[r2SCAN-L] Ge1 Mo1 in P4/nmm, No. 129: cell volume (4 atoms) = 61.42 Å³, volume per atom = 15.36 Å³
[r2SCAN] Ca1 Ru1 Si3 in I4mm, No. 107: unit cell volume (10 atoms) = 171.5 Å³, volume per atom = 17.15 Å³